First-principles data

Crystal	Space group	Method	Reflectance (λ = 450 nm) [%]	Reflectance (λ = 550 nm) [%]	Reflectance (λ = 633 nm) [%]	Reflectance (λ = 650 nm) [%]
Ca6In5Ge	Cmmm, no. 65	r2SCAN	54	59	67	68